Calculated properties

At the r2SCAN+rVV10 level, C18H16CoN6O2S2 (P-1) shows an elastic constant C24 of 2.4 GPa, an elastic constant C25 of 2.3 GPa, an elastic constant C26 of 1.0 GPa, an elastic constant C34 of 1.1 GPa, an elastic constant C35 of 3.6 GPa and an elastic constant C36 of -0.4 GPa.
At the r2SCAN meta-GGA level, LaCuMgSe3 (P21/m) shows an elastic constant C44 of 30.3 GPa, an elastic constant C55 of 31.0 GPa, an elastic constant C66 of 35.2 GPa, an elastic constant C15 of -9.6 GPa, an elastic constant C25 of -3.3 GPa and an elastic constant C35 of -7.3 GPa.
At the r2SCAN meta-GGA level, Sr3Ni4In4 (I-43m) shows an elastic constant C11 of 96.8 GPa, an elastic constant C12 of 49.9 GPa and an elastic constant C44 of 34.7 GPa.
According to r2SCAN meta-GGA, Y2Zn2Se (R-3m) has an elastic constant C11 of 122 GPa, an elastic constant C12 of 62.5 GPa, an elastic constant C13 of 52.7 GPa, an elastic constant C33 of 106 GPa, an elastic constant C44 of 52.8 GPa and an elastic constant C14 of -12.1 GPa.
At the r2SCAN meta-GGA level, ScAu5Zn4 (P4/mmm) shows an elastic constant C11 of 144 GPa, an elastic constant C12 of 121 GPa, an elastic constant C13 of 119 GPa, an elastic constant C33 of 160 GPa, an elastic constant C44 of 50.5 GPa and an elastic constant C66 of 55.3 GPa.
At the r2SCAN meta-GGA level, MgPd4Zn5 (P4/mmm) (remark: elastically unstable) shows an elastic constant C11 of 134 GPa, an elastic constant C12 of 140 GPa, an elastic constant C13 of 97.7 GPa, an elastic constant C33 of 141 GPa, an elastic constant C44 of 77.8 GPa and an elastic constant C66 of 80.9 GPa.
At the r2SCAN meta-GGA level, Ti2Ru3Sb2 (R3m) shows an elastic constant C11 of 329 GPa, an elastic constant C12 of 133 GPa, an elastic constant C13 of 126 GPa, an elastic constant C33 of 313 GPa, an elastic constant C44 of 86.3 GPa and an elastic constant C14 of 3.3 GPa.
At the r2SCAN+rVV10 level, C8H8DyNO9 (P-1) shows an elastic constant C11 of 43.1 GPa, an elastic constant C12 of 14.9 GPa, an elastic constant C13 of 21.5 GPa, an elastic constant C22 of 62.2 GPa, an elastic constant C23 of 37.3 GPa and an elastic constant C33 of 85.8 GPa.
According to r2SCAN+rVV10, HgC4N2H4Cl2 (C2/m) has an elastic constant C46 of -2.7 GPa.
At the r2SCAN meta-GGA level, Ta2Se (C2/m) shows an elastic constant C11 of 222 GPa, an elastic constant C12 of 95.2 GPa, an elastic constant C13 of 95.4 GPa, an elastic constant C22 of 252 GPa, an elastic constant C23 of 101 GPa and an elastic constant C33 of 235 GPa.
At the r2SCAN meta-GGA level, Y3Mg3CuAuGa (P-6) shows an elastic constant C11 of 102 GPa, an elastic constant C12 of 40.4 GPa, an elastic constant C13 of 59.9 GPa, an elastic constant C33 of 88.0 GPa and an elastic constant C44 of 56.9 GPa.
According to r2SCAN meta-GGA, BiGa3(BO3)4 (R32) has an elastic constant C11 of 363 GPa, an elastic constant C12 of 205 GPa, an elastic constant C13 of 112 GPa, an elastic constant C33 of 230 GPa, an elastic constant C44 of 59.4 GPa and an elastic constant C14 of 13.8 GPa.